Calculated properties

Ba2HgF6 (Immm) by r2SCAN meta-GGA -> computed least direct gap 3.71 eV, computed band gap with spin-orbit coupling 3.56 eV